Crystal & Symmetry & Case & Theory & Remark & Result & measured \\
\hline
cubic NbCo4Cu & F-43m, #216 & - & r2SCAN & - & log moment slope with log volume 1.27; hydrostatic bulk modulus 194 GPa & - \\
orthorhombic Sb2Se5 & Ama2, #40 & - & a fit to the RPA's screening (on r²SCAN's bands) & - & inverse range of the screening 1.16 Å⁻¹ & - \\
Cu2MgSiS4 & Pmn21 & electrons & r²SCAN + spin-orbit coupling & - & highest power factor over relaxation time (300 K) 15 ×10¹⁰ W/(m K² s); highest power factor over relaxation time (600 K) 36 ×10¹⁰ W/(m K² s); highest power factor over relaxation time (900 K) 51 ×10¹⁰ W/(m K² s) & - \\
tetragonal Sr2Rh3IrGa4 & P-4m2, #115 & - & r2SCAN & metallic, and in good metals electrons carry most of the heat & bulk over shear modulus 2.97; longitudinal sound speed 4.32 km/s; transverse sound speed 2.09 km/s; mean sound speed 2.34 km/s; Debye temperature 261 K; minimum lattice thermal conductivity 0.66 W/(m K) & - \\
orthorhombic Li2GeTe3 & Imm2, #44 & - & HSE06 & - & volume 30.2 Å³ per atom & - \\
orthorhombic RbGd2CuSeS3 & Cmcm, #63 & - & r2SCAN & - & volume 24.7 Å³ per atom & - \\
Ti2IrB2 & P4/mbm & - & r2SCAN & - & permittivity at 633 nm (ε1) 3.6; permittivity at 633 nm (ε2) 23 & - \\
hexagonal HfRuGe & P-62m, #189 & (11-21) surface, terminated by RuGe over Hf & r2SCAN & - & work function 4.54 eV & - \\
rhombohedral LiPaNSe & R-3m, #166 & - & r2SCAN & - & volume 17.8 Å³ per atom & - \\
monoclinic Sc2Ta & C2/m, #12 & - & r2SCAN & - & mean interband ε2 from 800 to 2500 nm 35 & - \\
As–Sb–Te glass (33 at.% As, 32 at.% Sb and 35 at.% Te) & - & - & r²SCAN+rVV10 & a learned potential made the glass; this method failed its lab check; its conductivities tend to be low & Allen-Feldman thermal conductivity at 300 K 0.148 W/(m K); thermal diffusivity at 300 K 0.117 mm²/s & - \\
PbSe(100)/ErAuSn(100) & - & - & r²SCAN+rVV10 & - & work of separation 0.81 J/m²; shortest distance across 2.66 Å & - \\
rhombohedral ScHI2 & R3m, #160 & +1.5% shear, axes [1-100] and [0001] & HSE06+D3 & - & theoretical smallest direct gap 3.329 eV; hole mass (harmonic mean over directions) 0.885 m_e; energy relative to the unstrained cell 0.063 meV/atom; shear stress 0.056 GPa & - \\
monoclinic MgPtAu4 & C2/c, #15 & - & r2SCAN & - & colour CIELAB (L*) 79; colour CIELAB (a*) 2; colour CIELAB (b*) 6; colour CIELAB (C*) 7 & - \\
tetragonal CsSrCl3 & - & - & r²SCAN + spin-orbit coupling & - & valence spin splitting 0.00 meV; valence spin splitting coefficient α 0.00 eV Å; conduction spin splitting 0.00 meV; conduction spin splitting coefficient α 0.00 eV Å & - \\
sillenite Bi12TiO20 & - & - & r2SCAN & - & field gradient Vzz (Bi) -63.0 ×10²¹ V/m²; field gradient's asymmetry (Bi) 0.17; quadrupole coupling size (Bi) 643 MHz; highest NQR line (Bi) 107 MHz; field gradient Vzz (Ti) 0.00 ×10²¹ V/m² & - \\
Bi2SiO5 & Cmc21 & -1% uniaxial strain along [100] & PBEsol & - & static dielectric constant 31.0 & unstrained Bi2SiO5 (orthorhombic, Cmc21): static permittivity = 30 \\
cubic Co3Ga & Fm-3m, #225 & - & r2SCAN & - & volume 11.4 Å³ per atom & - \\
tetragonal CaAu2InGa & P4/nmm, #129 & - & r2SCAN & - & mean Bader basin volume (Ca) 15.4 Å³; mean Bader basin volume (Au) 28.0 Å³; mean Bader basin volume (In) 22.4 Å³; mean Bader basin volume (Ga) 16.9 Å³ & - \\
orthorhombic Sr2SnSeS3 & Ama2, #40 & - & r²SCAN and r²SCAN+rVV10 & - & highest polar longitudinal frequency 373 cm-1 & - \\
triclinic Ca3C3Se & P1, #1 & - & r2SCAN & - & mean Bader charge (Ca) 1.46 e; mean Bader charge (C) -0.96 e; mean Bader charge (Se) -1.50 e & - \\
CoNiAlSi2 & P2/m & 1 + 1 superlattice & SevenNet-l3i5 (machine-learned potential) & - & bulk modulus 153 GPa & - \\
triclinic CaLaFeWO6 & P1, #1 & - & r²SCAN+U & - & magnetic moment 0.00 μB per atom & - \\
orthorhombic MgSeO4 & Cmcm, #63 & - & r2SCAN & - & vibrational free energy (50 K) 79 meV/atom; vibrational free energy (100 K) 78 meV/atom; vibrational free energy (200 K) 70 meV/atom; vibrational free energy (298 K) 56 meV/atom; vibrational free energy (600 K) -22 meV/atom; vibrational free energy (1000 K) -179 meV/atom & - \\
K2NiF4-type Ba2SnO4 & - & [110] axis strained by +2%, remaining dimensions unchanged & rigid-ion Morse (force field) & - & energy relative to the unstrained cell 3.815 meV/atom; uniaxial stress, positive in tension 3.643 GPa & - \\
tetragonal Li4Ir2GaSi & P-4m2, #115 & - & r2SCAN & - & nearest neighbours (Ir–Si) 2.48 Å; nearest neighbours (Li–Ir) 2.48 Å; nearest neighbours (Li–Ga) 2.54 Å; nearest neighbours (Li–Li) 2.54 Å & - \\
amorphous As28Ge17Se55 & - & - & r²SCAN+rVV10 & a learned potential made the glass; its conductivities tend to be high & Cahill-Pohl minimum thermal conductivity at 300 K 0.27 W/(m K); Cahill-Pohl minimum thermal conductivity at high temperature 0.28 W/(m K); longitudinal speed of sound 2.25 km/s; transverse speed of sound 1.23 km/s & - \\
tetragonal Gd2Sc2Si2C & I4/mmm, #139 & - & r2SCAN & - & resistivity times mean free path along worst axis 187 ×10⁻¹⁶ Ω m² & - \\
Ti6Si2C & P4/mmm & - & HSE06 & - & lowest optical phonon at the zone centre (negative if imaginary) 140.8 cm⁻¹ & - \\
tetragonal BaAuZn3 & I4mm, #107 & - & r2SCAN & - & reflectance (450 nm) 62 %; reflectance (550 nm) 67 %; reflectance (633 nm) 66 %; reflectance (650 nm) 65 % & - \\
Nb3Co3C & Fd-3m & u: 4.3, double counting: fixed, bands: pbesol, kelvin: 600 & PBEsol+DMFT at 600 K with U = 4.3 eV and a fixed double counting, paramagnetic & - & paramagnet's gap by DMFT 0.0 eV; mass enhancement by DMFT 1.34; electronic heat capacity coefficient γ by DMFT, per formula unit 22.2 mJ/(mol K²); paramagnet's largest lasting local moment along one axis by DMFT 0.35 μB; largest instantaneous local moment along one axis by DMFT 1.73 μB & - \\
Cr2Ru3Al & P-3m1 & (21-32) surface & r2SCAN & - & surface energy 2.72 J/m² & - \\